Task: estimate the r2SCAN shifted to the HSE06 gap result for Ho2HgO4 (C2/m).
Answer: refractive index at long wavelengths 2.06, electronic permittivity 4.26, refractive index at 589 nm 2.12, birefringence at long wavelengths 0.141, birefringence at 589 nm 0.157 and Abbe number 28

Task: estimate the r2SCAN+rVV10 shifted to the HSE06 gap result for C9H9Cl2NO (P-1).
Answer: refractive index at long wavelengths 1.74, electronic permittivity 3.04, refractive index at 589 nm 1.79, birefringence at long wavelengths 0.328, birefringence at 589 nm 0.373 and Abbe number 24

Task: estimate the r2SCAN shifted to the HSE06 gap result for MgHgSnS4 (Imma).
Answer: refractive index at long wavelengths 2.65, electronic permittivity 7.01, refractive index at 589 nm 2.83, birefringence at long wavelengths 0.103, birefringence at 589 nm 0.166 and onset of direct absorption at 1 per μm 1.51 eV

Q: What does r2SCAN shifted to the HSE06 gap+SOC give for Pb(SH)2 (Pm)?
A: The refractive index at long wavelengths is 2.56, the electronic permittivity is 6.58, the refractive index at 589 nm is 3.07, the birefringence at long wavelengths is 0.296, the birefringence at 589 nm is 0.710 and the onset of direct absorption at 1 per μm is 1.63 eV.

Task: estimate the r2SCAN shifted to the HSE06 gap result for Sr2MgPaS5 (Cmc21).
Answer: refractive index at long wavelengths 2.21, electronic permittivity 4.90, refractive index at 589 nm 2.29, birefringence at long wavelengths 0.062, birefringence at 589 nm 0.107 and onset of direct absorption at 1 per μm 1.95 eV

Q: What does r2SCAN+rVV10 shifted to the HSE06 gap give for CsKCa2Sb2 (P4mm)?
A: The refractive index at long wavelengths is 2.44, the electronic permittivity is 5.96, the refractive index at 589 nm is 2.85, the birefringence at long wavelengths is 0.006, the birefringence at 589 nm is 0.024 and the onset of direct absorption at 1 per μm is 2.43 eV.

Task: estimate the r2SCAN+U shifted to the HSE06 gap result for inverse spinel NiAl2O4 (Imma).
Answer: refractive index at long wavelengths 1.78, electronic permittivity 3.18, refractive index at 589 nm 1.80, birefringence at long wavelengths 0.004, birefringence at 589 nm 0.005 and Abbe number 49
Experimentally, NiAl2O4 (Fd-3m) has a refractive index of 1.875 (at 589 nm).

Task: estimate the r2SCAN shifted to the HSE06 gap result for TbZn3As3 (P63/mmc).
Answer: refractive index at long wavelengths 3.52, electronic permittivity 12.4, refractive index at 589 nm 4.60, birefringence at long wavelengths 0.019, birefringence at 589 nm 0.617 and onset of direct absorption at 1 per μm 1.74 eV

Q: What does r2SCAN shifted to the HSE06 gap give for SrCa3N2Br2 (Pm)?
A: The refractive index at long wavelengths is 2.09, the electronic permittivity is 4.38, the refractive index at 589 nm is 2.18, the birefringence at long wavelengths is 0.029, the birefringence at 589 nm is 0.030 and the Abbe number is 15.

Task: estimate the r2SCAN shifted to the HSE06 gap result for GeSi (P21).
Answer: refractive index at long wavelengths 3.53, electronic permittivity 12.4, refractive index at 589 nm 4.19, birefringence at long wavelengths 0.012, birefringence at 589 nm 0.029 and onset of direct absorption at 1 per μm 2.32 eV

Q: What does r2SCAN shifted to the HSE06 gap+SOC give for YBiCu2O2Se2 (P4mm)?
A: The refractive index at long wavelengths is 3.10, the electronic permittivity is 9.62, the refractive index at 589 nm is 3.64, the birefringence at long wavelengths is 0.099, the birefringence at 589 nm is 0.096 and the onset of direct absorption at 1 per μm is 1.19 eV.

Task: estimate the r2SCAN shifted to the HSE06 gap result for Sc2TiS4 (C2/m).
Answer: refractive index at long wavelengths 3.19, electronic permittivity 10.2, refractive index at 589 nm 3.20, birefringence at long wavelengths 0.623, birefringence at 589 nm 1.314 and onset of direct absorption at 1 per μm 1.45 eV

Task: estimate the r2SCAN shifted to the HSE06 gap result for BaMgF4 (Cmc21).
Answer: refractive index at long wavelengths 1.48, electronic permittivity 2.19, refractive index at 589 nm 1.49, birefringence at long wavelengths 0.016, birefringence at 589 nm 0.016 and Abbe number 100
In experiments on it, the refractive index is 1.4742 (single crystal, at 532 nm, greatest principal value, 298 K).

Task: estimate the r2SCAN+U shifted to the HSE06 gap result for Ca2CrO4Cl (Pbcm).
Answer: refractive index at long wavelengths 1.89, electronic permittivity 3.57, refractive index at 589 nm 1.94, birefringence at long wavelengths 0.040, birefringence at 589 nm 0.035 and onset of direct absorption at 1 per μm 2.56 eV

Q: What does r2SCAN+U+rVV10 shifted to the HSE06 gap give for Li2CeMnCl8 (P2/m)?
A: The refractive index at long wavelengths is 1.92, the electronic permittivity is 3.67, the refractive index at 589 nm is 1.83, the birefringence at long wavelengths is 0.182, the birefringence at 589 nm is 0.364 and the onset of direct absorption at 1 per μm is 1.66 eV.

Q: What does r2SCAN+rVV10 shifted to the HSE06 gap give for Na2TlPuCl8 (P2/m)?
A: The refractive index at long wavelengths is 1.79, the electronic permittivity is 3.19, the refractive index at 589 nm is 1.87, the birefringence at long wavelengths is 0.106, the birefringence at 589 nm is 0.186 and the onset of direct absorption at 1 per μm is 2.25 eV.

Task: estimate the r2SCAN+rVV10 shifted to the HSE06 gap result for KAg2BiCl6 (R3).
Answer: refractive index at long wavelengths 1.92, electronic permittivity 3.69, refractive index at 589 nm 1.98, birefringence at long wavelengths 0.025, birefringence at 589 nm 0.030 and Abbe number 23

Task: estimate the r2SCAN+rVV10 shifted to the HSE06 gap result for In3I2Cl (I4/mmm).
Answer: refractive index at long wavelengths 2.63, electronic permittivity 6.91, refractive index at 589 nm 3.02, birefringence at long wavelengths 0.009, birefringence at 589 nm 0.092 and onset of direct absorption at 1 per μm 1.45 eV

Q: What does r2SCAN shifted to the HSE06 gap give for AgCrSnSe3 (Cmcm)?
A: The refractive index at long wavelengths is 3.44, the electronic permittivity is 11.8, the refractive index at 589 nm is 4.13, the birefringence at long wavelengths is 0.146, the birefringence at 589 nm is 0.293 and the onset of direct absorption at 1 per μm is 1.49 eV.

Q: What does r2SCAN+U shifted to the HSE06 gap give for Be2MnF6 (C2/c)?
A: The refractive index at long wavelengths is 1.38, the electronic permittivity is 1.90, the refractive index at 589 nm is 1.38, the birefringence at long wavelengths is 0.006, the birefringence at 589 nm is 0.006 and the Abbe number is 110.

Task: estimate the r2SCAN+rVV10 shifted to the HSE06 gap result for C12H26N8O10Pt (P-1).
Answer: refractive index at long wavelengths 1.71, electronic permittivity 2.91, refractive index at 589 nm 1.74, birefringence at long wavelengths 0.209, birefringence at 589 nm 0.228 and Abbe number 28

Task: estimate the r2SCAN shifted to the HSE06 gap result for La2AgBiS5 (Pnma).
Answer: refractive index at long wavelengths 2.90, electronic permittivity 8.38, refractive index at 589 nm 3.26, birefringence at long wavelengths 0.079, birefringence at 589 nm 0.163 and onset of direct absorption at 1 per μm 2.26 eV

Task: estimate the r2SCAN shifted to the HSE06 gap result for Rb2CrO4 (Pnma).
Answer: refractive index at long wavelengths 1.81, electronic permittivity 3.28, refractive index at 589 nm 1.86, birefringence at long wavelengths 0.013, birefringence at 589 nm 0.014 and Abbe number 22
Experimentally, it has a refractive index of 1.71 (orthorhombic, at 589 nm).

Q: What does r2SCAN+rVV10 shifted to the HSE06 gap give for C10H8Br2N2Zn (C2/c)?
A: The refractive index at long wavelengths is 1.83, the electronic permittivity is 3.34, the refractive index at 589 nm is 1.89, the birefringence at long wavelengths is 0.359, the birefringence at 589 nm is 0.433 and the Abbe number is 17.

Task: estimate the r2SCAN shifted to the HSE06 gap+SOC result for PbMgCdCl6 (P-31c).
Answer: refractive index at long wavelengths 1.91, electronic permittivity 3.65, refractive index at 589 nm 1.97, birefringence at long wavelengths 0.011, birefringence at 589 nm 0.010 and Abbe number 22

Q: What does r2SCAN+rVV10 shifted to the HSE06 gap give for Cs2PbBr2F2 (I4/mmm)?
A: The refractive index at long wavelengths is 1.80, the electronic permittivity is 3.24, the refractive index at 589 nm is 1.85, the birefringence at long wavelengths is 0.168, the birefringence at 589 nm is 0.197 and the Abbe number is 25.

Q: What does r2SCAN shifted to the HSE06 gap give for Bi2CuO4 (P4/ncc)?
A: The refractive index at long wavelengths is 2.26, the electronic permittivity is 5.11, the refractive index at 589 nm is 2.35, the birefringence at long wavelengths is 0.065, the birefringence at 589 nm is 0.093 and the Abbe number is 17.

Q: What does r2SCAN shifted to the HSE06 gap give for RbEuO2 (R-3m)?
A: The refractive index at long wavelengths is 1.83, the electronic permittivity is 3.37, the refractive index at 589 nm is 1.87, the birefringence at long wavelengths is 0.116, the birefringence at 589 nm is 0.139 and the Abbe number is 26.

Q: What does r2SCAN shifted to the HSE06 gap give for NaPbCuF6 (P312)?
A: The refractive index at long wavelengths is 1.86, the electronic permittivity is 3.48, the refractive index at 589 nm is 2.21, the birefringence at long wavelengths is 0.077, the birefringence at 589 nm is 0.210 and the onset of direct absorption at 1 per μm is 2.44 eV.

Task: estimate the r2SCAN shifted to the HSE06 gap result for Mg3Sc2UN6 (C2/m).
Answer: refractive index at long wavelengths 2.56, electronic permittivity 6.57, refractive index at 589 nm 2.72, birefringence at long wavelengths 0.175, birefringence at 589 nm 0.201 and onset of direct absorption at 1 per μm 2.91 eV

Q: What does r2SCAN+U shifted to the HSE06 gap give for MnUO4 (Imma)?
A: The refractive index at long wavelengths is 2.34, the electronic permittivity is 5.46, the refractive index at 589 nm is 2.71, the birefringence at long wavelengths is 0.146, the birefringence at 589 nm is 0.313 and the onset of direct absorption at 1 per μm is 2.15 eV.

Q: What does r2SCAN+rVV10 shifted to the HSE06 gap give for Pb2ZnO2Br2 (C2/m)?
A: The refractive index at long wavelengths is 2.28, the electronic permittivity is 5.19, the refractive index at 589 nm is 2.38, the birefringence at long wavelengths is 0.126, the birefringence at 589 nm is 0.150 and the Abbe number is 17.